Computed values

Mg2CoGa8 (space group P4/mmm, No. 123) / r²SCAN / interband ε2 (3 eV) 15 / interband ε2 (5 eV) 4.1
Co3InGe2 (space group P6/mmm, No. 191) / r²SCAN / interband ε2 (0.5 eV) 59 / interband ε2 (0.75 eV) 56 / interband ε2 (1 eV) 32 / interband ε2 (1.25 eV) 28 / interband ε2 (1.5 eV) 23 / interband ε2 (2 eV) 15
Ba2AuGa3Sn4 (space group P-4m2, No. 115) / r²SCAN / interband ε2 (0.5 eV) 53 / interband ε2 (0.75 eV) 31 / interband ε2 (1 eV) 18 / interband ε2 (1.25 eV) 22 / interband ε2 (1.5 eV) 25 / interband ε2 (2 eV) 25
Y3ZnGa3Ge2 (space group P-62m, No. 189) / r²SCAN / interband ε2 (0.5 eV) 33 / interband ε2 (0.75 eV) 24 / interband ε2 (1 eV) 50 / interband ε2 (1.25 eV) 43 / interband ε2 (1.5 eV) 40 / interband ε2 (2 eV) 24
Nb2CrRu (space group P4/mmm) / r²SCAN / interband ε2 (3 eV) 26 / interband ε2 (5 eV) 18
Ba2PdPt2 (space group C2/c, No. 15) / r²SCAN / interband ε2 (3 eV) 11 / interband ε2 (5 eV) 6.4
Zr5Rh2Al4 (space group Pbam, No. 55) / r²SCAN / interband ε2 (0.5 eV) 67 / interband ε2 (0.75 eV) 52 / interband ε2 (1 eV) 43 / interband ε2 (1.25 eV) 36 / interband ε2 (1.5 eV) 32 / interband ε2 (2 eV) 24
VAl13 (space group C2/m, No. 12) / r²SCAN / interband ε2 (3 eV) 21 / interband ε2 (5 eV) 4.1
Remeika phase Sm3Rh4Sn13 / r²SCAN / interband ε2 (3 eV) 18 / interband ε2 (5 eV) 8.8
Sc2ZrGa4 (space group I4/mmm, No. 139) / r²SCAN / interband ε2 (0.5 eV) 30 / interband ε2 (0.75 eV) 15 / interband ε2 (1 eV) 11 / interband ε2 (1.25 eV) 12 / interband ε2 (1.5 eV) 17 / interband ε2 (2 eV) 18
SrMg3Ag9 (space group C2/m) / r²SCAN / interband ε2 (3 eV) 2.2 / interband ε2 (5 eV) 3.8
Sr2ScAu3Sn4 (space group P-4m2) / r²SCAN / interband ε2 (0.5 eV) 37 / interband ε2 (0.75 eV) 24 / interband ε2 (1 eV) 22 / interband ε2 (1.25 eV) 20 / interband ε2 (1.5 eV) 20 / interband ε2 (2 eV) 15
La3ZrP5 (space group P6_3/mcm, No. 193) / r²SCAN / interband ε2 (0.5 eV) 33 / interband ε2 (0.75 eV) 11 / interband ε2 (1 eV) 4.6 / interband ε2 (1.25 eV) 6.0 / interband ε2 (1.5 eV) 8.5 / interband ε2 (2 eV) 14
H2I3 (space group Fdd2, No. 43) / r2SCAN+rVV10 / interband ε2 (0.5 eV) 8.3 / interband ε2 (0.75 eV) 2.1 / interband ε2 (1 eV) 1.1 / interband ε2 (1.25 eV) 0.94 / interband ε2 (1.5 eV) 0.64 / interband ε2 (2 eV) 0.16
Na2BaCd2Sn2 (space group R-3m, No. 166) / r²SCAN / interband ε2 (0.5 eV) 7.9 / interband ε2 (0.75 eV) 5.6 / interband ε2 (1 eV) 17 / interband ε2 (1.25 eV) 14 / interband ε2 (1.5 eV) 16 / interband ε2 (2 eV) 17
Mg7In2Al2 (space group C2/m, No. 12) / r²SCAN / interband ε2 (3 eV) 4.9 / interband ε2 (5 eV) 1.0